- Br6CrSb (C2): r2SCAN+U+rVV10 formation energy -0.80 eV per atom